Calculated properties

crystal & symmetry & method & main component V_zz of the EFG tensor at Bi [×10²¹ V/m²] & η_Q(Bi) & modulus of the bismuth nuclear quadrupole coupling e²Qq/h [MHz] & highest-frequency Bi NQR line [MHz] & main component V_zz of the EFG tensor at O [×10²¹ V/m²] & η_Q(O) \\
\hline
Bi2PdO4 & P4/ncc & r²SCAN & -56.0 & 0.56 & 571 & 92.7 & -6.27 & 0.32 \\